Simulation summary

La<sub>2</sub>FeAlO<sub>6</sub> in R-3 by r2SCAN+U -> cell volume V (hexagonal axes, Z = 3) 347.1 Å³
Ti<sub>7</sub>V<sub>2</sub>Sn<sub>2</sub>C<sub>8</sub> in P-3m1 by DFT (r2SCAN) -> cell volume V 219.8 Å³, number of formula units Z 1, volume per atom 11.57 Å³
AuSbS3 in Cmc21 by DFT (LDA) (remark: doubtful: it relaxed to a cell whose proportions differ from the given one's by over 8%) -> cell volume V 424.1 Å³, number of formula units Z 4, volume per atom 21.21 Å³
BaLaTi<sub>2</sub>O<sub>6</sub> in Fm-3m by DFT (LDA) -> cell volume V 475.6 Å³, number of atoms in the cell 40